Calculated properties

[r²SCAN] Ru2TiKO6 [Cmcm] (remark: the magnetic order is undecided): highest magnetic moment on any atom = 0.29 Bohr magnetons, magnetisation μ0M = 0.08 T, Fermi-level spin polarization magnitude = 100 %, energy change from FM to the most stable non-FM ordering = 0.0 meV per magnetic atom
[r²SCAN] WLaSr3N5 [P-1]: calculated minimum direct band gap = 1.55 eV
[HSE06+D3] SnZnAg2Te3S [Cm]: calculated bandgap = 0.58 eV
[r²SCAN] HfTi2Ta [P4/mmm]: Vzz at the Hf nucleus = -9.37 ×10²¹ V/m², hafnium electric field gradient (EFG) asymmetry parameter = 0.00, absolute value of the nuclear quadrupole coupling constant of hafnium = 763 MHz, highest NQR transition frequency for Hf = 164 MHz, Vzz at the Ti nucleus = 0.70 ×10²¹ V/m², titanium electric field gradient (EFG) asymmetry parameter = 0.00
[r²SCAN+rVV10] Ce2H2BrCl3 [P3m1]: Vzz at the Br nucleus = 2.52 ×10²¹ V/m², bromine electric field gradient (EFG) asymmetry parameter = 0.11, absolute value of the nuclear quadrupole coupling constant of bromine = 18.8 MHz, highest NQR transition frequency for Br = 9.43 MHz
[r²SCAN+rVV10] P63/mmc Cr2AlC(0001) on P63/mmc Ti2AlC(0001): work of separation per unit area = 5.09 J/m2, shortest interfacial contact distance = 2.40 angstrom, work function difference (Cr2AlC minus Ti2AlC) = -0.0744 eV
[r²SCAN+rVV10 with HSE06 band edges] P42/mnm TiO2(100) on R-3m LiCoO2(0001): barrier height for holes going from TiO2 to LiCoO2 = -1.39 eV, barrier height for electrons going from LiCoO2 to TiO2 = -2.27 eV
[r²SCAN] TaNb2Mo5 [I4/mmm], -1% biaxial strain in the (001) plane: strain along the (001) plane normal = 0.743 %
[r²SCAN+rVV10] 90.1HfO2-9.9Al2O3 glass (mol%) (remark: a learned potential made the glass): κ_min (Cahill-Pohl, 300 K) = 0.97 W/(m K), Cahill-Pohl minimum thermal conductivity at high temperature = 1.1 W/(m K), P-wave velocity VP = 5.05 km/s, transverse sound velocity = 2.61 km/s
[r²SCAN+rVV10] Au2CsAsSe4 [I222]: mean Bader basin volume V_Bader of Cs = 37.5 Å^3, mean Bader basin volume V_Bader of Au = 29.4 Å^3, mean Bader basin volume V_Bader of As = 17.7 Å^3, mean Bader basin volume V_Bader of Se = 32.3 Å^3
[PBEsol] Li2O [Pnma], -0.8% uniaxial strain along [100]: ΔE vs. the undeformed cell = 0.375 meV atom⁻¹, uniaxial tensile stress (negative in compression) = -1.439 GPa
[r²SCAN+D3(BJ)] RbH2I [Pmmn] (remark: doubtful: it relaxed to a cell whose proportions differ from the given one's by over 8%): average volume per atom = 27.1 Å³/atom
[r²SCAN] CaAgO2 [Cmmm]: mean Bader basin volume V_Bader of Ag = 15.6 Å^3, mean Bader basin volume V_Bader of Ca = 11.3 Å^3, mean Bader basin volume V_Bader of O = 12.9 Å^3
[r²SCAN+rVV10] C15H10F2O [P-1]: Vzz at the O nucleus = -17.2 ×10²¹ V/m², oxygen electric field gradient (EFG) asymmetry parameter = 0.14, absolute value of the nuclear quadrupole coupling constant of oxygen = 10.6 MHz, highest NQR transition frequency for O = 3.18 MHz
[r²SCAN] Ir3Nd2NaO11 [Pn-3] (remark: 4f moments left out): highest magnetic moment on any atom = 0.51 Bohr magnetons, magnetisation μ0M = 0.00 T, Fermi-level spin polarization magnitude = 0.00 %, energy change from FM to the most stable non-FM ordering = -28 meV per magnetic atom
[r²SCAN] Pd7InGe2 [I4/mmm]: real part of the relative permittivity at 633 nm = -8.1, absorptive part ε2 of the complex permittivity for 633 nm light = 19